DFT results

When Cmcm CaPtO3(001) on R-3m RbTmO2(0001) is calculated with r2SCAN+rVV10, the shortest nearest-neighbour distance across the interface is 2.30 Å.

When PbBrF in P4/nmm is calculated with vdW-DF-cx, the formation enthalpy is -1.7 eV per atom.

We ran r2SCAN+rVV10 on SrPdPtBi$_{2}$ in P2$_{1}$/m, monoclinic and found that its imaginary part of the interband dielectric function at 3 eV is 9.8 and its imaginary part of the interband dielectric function at 5 eV is 7.0.

We ran r2SCAN on Cs$_{2}$MgSn in Cmcm, orthorhombic and found that its m*$_{DOS}$ (electrons) is 0.53 m_e, its CB effective density of states at 300 K is 9.8e+18 cm^-3, its energy distance from the lowest conduction band to the next is 0.10 eV, its m$_{h}$* is 2.3 m_e, its m*$_{DOS}$,h is 3.1 m_e and its effective valence band density of states (300 K) is 1.3e+20 cm^-3.

When AuScTe$_{3}$ in Cm, monoclinic (non-spin-polarized) is calculated with r2SCAN+rVV10, the formation enthalpy is -0.7 eV per atom.

We ran r2SCAN on La3Co2Ge3 in Cmcm and found that its nearest-neighbour bond length d(Co–Ge) is 2.42 Å, its nearest-neighbour bond length d(La–Ge) is 2.98 Å and its nearest-neighbour bond length d(La–Co) is 3.10 Å.

When AgPbPuSe$_{3}$ in P2$_{1}$/m, monoclinic is calculated with r2SCAN+rVV10, the silver electric field gradient (V$_{zz}$) is 2.94 ×10²¹ V/m², the (V$_{xx}$ − V$_{yy}$)/V$_{zz}$ at the Ag site is 0.56, the lead electric field gradient (V$_{zz}$) is -4.94 ×10²¹ V/m² and the (V$_{xx}$ − V$_{yy}$)/V$_{zz}$ at the Pb site is 0.67.

When a $\mathrm{V_{Na}}$ center in NaY(PO$_{4}$)F in C2/m, monoclinic (growth conditions giving the lowest defect formation energy) is calculated with r2SCAN with HSE06 band edges (remark: further charges may be stable), the formation energy (charge 0, Fermi level at VBM) is 1.41 eV and the formation energy (charge -1, Fermi level at VBM) is 3.03 eV.